{"compound": "Li₂AgPb", "space_group": "No. 216", "method": "PBEsol + SOC", "electron–phonon coupling constant λ": 0.48, "relative contribution of the three lowest phonon branches to λ [%]": 61, "SC transition temperature (Tc) [K]": 0.44, "Tc^aniso [K]": 0.45, "Tc^McMillan [K]": 0.58, "Allen–Dynes Tc [K]": 0.59}
{"compound": "MnCoRh₂", "space_group": "No. 123", "method": "DFT-r2SCAN", "stiffness coefficient c11 [GPa]": 323, "stiffness coefficient c12 [GPa]": 104, "stiffness coefficient c13 [GPa]": 148, "stiffness coefficient c33 [GPa]": 279, "stiffness coefficient c44 [GPa]": 121, "stiffness coefficient c66 [GPa]": 60.7}